According to r2SCAN, orthorhombic Fe7RhH (Pmm2) has a unit-cell volume (9 atoms) of 99.72 Å³ and a volume per atom of 11.08 Å³.
At the optB88-vdW level, monoclinic BaSrTiSe4 (P21/m) shows a volume of the unit cell of 429.3 Å³ and a number of atoms in the cell of 14.
According to PET-OMat-S (machine-learned potential), tetragonal Cs2HAuI6 (I4/mmm) has a cell volume V (20 atoms) of 880.4 Å³ and a volume per atom of 44.02 Å³.
According to rev-vdW-DF2, WC-type VN has a unit cell volume (Z = 1) of 17.06 Å³.
According to r2SCAN, rhombohedral GeSb2Te (R3m) has a conventional cell volume (hexagonal axes) of 382.6 Å³ and a number of formula units Z of 3.
At the r2SCAN level, hexagonal Zr5Bi3O (P63/mcm) shows a volume of the unit cell of 375.3 Å³ and a number of atoms in the cell of 18.
At the PBEsol level, orthorhombic Ti3NiAl6 (Amm2) shows a cell volume (20 atoms) of 301.9 Å³ and a volume per atom of 15.10 Å³.
At the r2SCAN level, cubic GeTe shows a unit cell volume of 212.4 Å³ and a number of atoms in the cell of 8.